DFT results

tetragonal LiCaNi2N2 (space group P-4m2, No. 115) by r²SCAN → theoretical density 4.21 g cm⁻³, energy of cohesion 4.24 eV atom⁻¹, D(E<sub>F</sub>) 0.409 per eV per atom
TlI (space group Fm-3m) by r²SCAN → theoretical density 6.28 g cm⁻³, decomposition energy ΔE<sub>d</sub> (compound minus competing phases) -161 meV per atom, energy of cohesion 2.43 eV atom⁻¹; vs observed: TlI (Cmcm): density 7.1 g/cm³ (298 K), cohesive energy 2.1 eV per atom
Cs<sub>2</sub>P<sub>2</sub>S<sub>6</sub> (space group Immm) by r²SCAN+rVV10 → theoretical density 2.94 g cm⁻³, decomposition energy ΔE<sub>d</sub> (compound minus competing phases) -66 meV per atom, energy of cohesion 3.56 eV atom⁻¹
BPN2F2 (space group P21) by r²SCAN → theoretical density 2.63 g cm⁻³, decomposition energy ΔE<sub>d</sub> (compound minus competing phases) 57 meV per atom, energy of cohesion 5.16 eV atom⁻¹
CsCd<sub>4</sub>As<sub>2</sub>I<sub>3</sub> (space group P-4m2) by r²SCAN+rVV10 → theoretical density 5.20 g cm⁻³, decomposition energy ΔE<sub>d</sub> (compound minus competing phases) 28 meV per atom, energy of cohesion 2.29 eV atom⁻¹
NaV2F6 (space group Pc) by r²SCAN+U → theoretical density 3.37 g cm⁻³, decomposition energy ΔE<sub>d</sub> (compound minus competing phases) 24 meV per atom
Pb<sub>3</sub>TiO<sub>6</sub> (space group Pm) by r²SCAN → theoretical density 8.53 g cm⁻³, decomposition energy ΔE<sub>d</sub> (compound minus competing phases) 41 meV per atom, energy of cohesion 4.80 eV atom⁻¹
KMo<sub>2</sub>Cl<sub>5</sub>F<sub>2</sub> (space group C2) by r²SCAN → theoretical density 3.31 g cm⁻³, decomposition energy ΔE<sub>d</sub> (compound minus competing phases) 44 meV per atom, energy of cohesion 3.80 eV atom⁻¹
ReTeS (space group F-43m) by r²SCAN → theoretical density 8.83 g cm⁻³, energy of cohesion 4.70 eV atom⁻¹
β-MgPd<sub>3</sub> (space group Pm-3m) by r²SCAN → theoretical density 9.39 g cm⁻³, decomposition energy ΔE<sub>d</sub> (compound minus competing phases) 8 meV per atom, energy of cohesion 3.97 eV atom⁻¹, D(E<sub>F</sub>) 0.91 per eV per atom
PrCu2O4 (space group C2/c) by PBE → theoretical density 6.48 g cm⁻³, decomposition energy ΔE<sub>d</sub> (compound minus competing phases) -50 meV per atom, D(E<sub>F</sub>) 0.12 per eV per atom
HfPt<sub>2</sub>ZnSb<sub>2</sub> (space group I-42d) by r²SCAN → theoretical density 11.68 g cm⁻³, energy of cohesion 4.79 eV atom⁻¹, D(E<sub>F</sub>) 0.035 per eV per atom